First-principles data

Formula & Symmetry & System & Functional & Remark & Result \\
\hline
rhombohedral Al2NP & R3m, rhombohedral & (10-10)-plane biaxial strain: +0.8% & PBEsol+D3 & - & volume 15.0 Å³ per atom \\
interface of BaxCa1−xHfO3 (x = 0.5) with SrxCa1−xZrO3 (x = 0.5) on Ba0.5Ca0.5HfO3(001) & - & - & a dielectric-dependent hybrid + spin-orbit coupling & - & hole barrier from the first layer into the second -0.008 eV; computed first layer's gap 6.051 eV; computed second layer's gap 5.989 eV \\
KSrP & Pnma & - & r2SCAN+rVV10 shifted to the HSE06 gap & - & refractive index at 589 nm (along a) 2.73; refractive index at 589 nm (along b) 2.62; refractive index at 589 nm (along c) 2.64 \\
zinc-blende ZnSe & - & interstitial lithium diffusion, 1+ charge state & r²SCAN & - & migration barrier (in all three dimensions) 0.48 eV \\
Na5Tm4Si4O16F & I-4 & - & r²SCAN & - & elastic constant (C16) -9.4 GPa \\
trigonal Y2SSeH2 & P-3m1, trigonal & - & vdW-DF3-opt2 & - & mean electron effective mass 0.29 electron masses \\
monoclinic Mg(NO3)3 & Cc, monoclinic & - & r²SCAN & - & bulk modulus 9 GPa \\
orthorhombic Zr3Zn5 & Cmmm, orthorhombic & - & r²SCAN & - & colour CIELAB (L*) 77; colour CIELAB (a*) -1; colour CIELAB (b*) -1; colour CIELAB (C*) 1 \\
rhombohedral CuS & R-3m, rhombohedral & spin-orbit: if heavy & r2SCAN with the coupling to phonons & - & Sommerfeld coefficient γ in r2SCAN, with any correction for spin-orbit coupling 7.08 mJ/(mol K²) \\
Ta2Ge & Pnma & - & r2SCAN, from the Fermi surface & - & mean plasma frequency 3.27 eV \\
MgZnAl & P-62m & - & r²SCAN & - & shear modulus 30.7 GPa; Young's modulus 80.0 GPa; Poisson ratio 0.30; density 3.69 g/cm³; hydrostatic bulk modulus 68.0 GPa; universal anisotropy index 0.24 \\
NdOs2 & P63/mmc & - & r²SCAN & - & resistivity times mean free path along worst axis 12.0 ×10⁻¹⁶ Ω m² \\
triclinic Ba3AlN3 & P-1, triclinic & - & HSE & - & volume 21.2 Å³ per atom \\
triclinic C19H13ClN2 & P-1, triclinic & - & r2SCAN+rVV10 & - & electrons per atom (filled shells, C 2p) 2.8; band centre from the valence band top (filled shells, C 2p) -5.19 eV; electrons per atom (filled shells, H 1s) 0.7; band centre from the valence band top (filled shells, H 1s) -6.11 eV; electrons per atom (filled shells, N 2p) 3.4; band centre from the valence band top (filled shells, N 2p) -4.76 eV \\
ThFe4P12 & Im-3 & holes & r2SCAN + spin-orbit coupling & The undoped crystal's own electrons and holes change the coefficient by 10 μV/K or more up to 10¹⁸ per cm³ at 900 K, and the second set's often at heavier doping and lower temperature too. Those values hang on the gap, and on giving electrons and holes the same relaxation time. r2SCAN usually makes a gap too narrow. HSE06 gives these bands a gap of 1.05 eV & highest power factor over relaxation time (300 K) 3.2 ×10¹⁰ W/(m K² s); highest power factor over relaxation time (600 K) 10 ×10¹⁰ W/(m K² s); highest power factor over relaxation time (900 K) 18 ×10¹⁰ W/(m K² s) \\
tetragonal ordered Ba0.8Sr0.2Mg & P4/mmm, tetragonal & - & r²SCAN & - & shear modulus 11.1 GPa; Young's modulus 27.4 GPa; Poisson ratio 0.24; density 3.07 g/cm³; hydrostatic bulk modulus 17.3 GPa; universal anisotropy index 2.1 \\
orthorhombic TlCuHfSe3 & Cmcm, orthorhombic & - & r²SCAN & - & rms displacement along one axis at 298 K (Tl) 0.177 Å; rms displacement along one axis at 298 K (Cu) 0.129 Å; rms displacement along one axis at 298 K (Hf) 0.102 Å; rms displacement along one axis at 298 K (Se) 0.098 Å \\
PbTaSe2 & P-6m2 & - & r²SCAN & - & nearest neighbours (Ta–Se) 2.59 Å; nearest neighbours (Pb–Se) 3.06 Å \\
BaMg2Sb2(10-11) (P-3m1)/La2O2S(01-11) (P-3m1) & - & - & r2SCAN+rVV10 with HSE06 band edges & - & valence offset (film less substrate) 2.03 eV; conduction offset (film less substrate) -0.890 eV \\
YNi2Zn3 & P6/mmm & (11-20) surface, no spin & r²SCAN & - & surface energy 1.51 J/m² \\
Cs2Zn3GeP4 & C222 & - & r2SCAN+rVV10 & - & mean Bader basin volume (Cs) 34.2 Å³; mean Bader basin volume (Zn) 13.7 Å³; mean Bader basin volume (Ge) 15.3 Å³; mean Bader basin volume (P) 28.2 Å³ \\
orthorhombic BaNiIn4 & Cmcm, orthorhombic & - & r²SCAN & - & formation energy -0.39 eV per atom \\
orthorhombic MnAl2WO8 & Cmmm, orthorhombic & - & r2SCAN+U & - & largest spin moment within a sphere 2.58 μB \\
trigonal TaCrFe4 & P-3m1, trigonal & - & r²SCAN & - & site moments (Ta) -0.28 μB; site moments (Cr) -3.46 μB \\